Calculated properties

Sc5MgP6 (scandium magnesium phosphide) [C2/m] / r2SCAN / optical absorption per unit volume of a small spherical particle in water between 400 and 700 nm 13 μm²/μm³ / optical absorption per unit volume of a small spherical particle in water between 700 and 1350 nm 6.6 μm²/μm³
C14H20BN [P21/m] / r2SCAN+rVV10 / Vzz(B) 2.06 ×10²¹ V/m² / boron electric field gradient (EFG) asymmetry parameter 0.11 / magnitude of e²qQ/h at the B site 2.02 MHz / highest B NQR frequency 1.01 MHz / Vzz(N) -4.67 ×10²¹ V/m² / nitrogen electric field gradient (EFG) asymmetry parameter 0.03
manganite (manganese(III) oxide hydroxide), at 600 K / r2SCAN+U / intragranular κ_lat along the a axis (grain size 100 nm) 6.6 W/mK / lattice thermal conductivity along the b axis within a single 100 nm grain 3.3 W/mK / c-axis κph within one 100 nm crystallite 6.7 W/mK
ZnAl2S4 (110) (Fd-3m) with a Cu6Sn5 (100) (C2/c) overlayer / r2SCAN+rVV10 / minimum interfacial distance 2.27 Å / interface dipole (ID) -0.74 eV